First-principles data

orthorhombic ScInAlN3 (Imm2)
functional: PBEsol
volume of the unit cell: 129.3 Å³
number of atoms in the cell: 12
volume per atom: 10.78 Å³